Simulation summary

DFT-r2SCAN run on MgLaPtIn₃ (Pmma) finished: unit-cell volume (Z = 2) = 278.3 Å³
DFT-PBE run on Ga₂ZrWO₈ (Amm2) finished: unit-cell volume (Z = 2) = 448.1 Å³
SevenNet-0 (machine-learned potential) run on Sr₂CaTaO₆ (C2/m) finished: unit-cell volume = 296.3 Å³, number of formula units Z = 2
DFT-r2SCAN run on tetragonal GeP finished: unit-cell volume (4 atoms) = 71.52 Å³